WNi2 [P6/mmm] | EAM (force field) | unit-cell volume (3 atoms) 38.97 Å³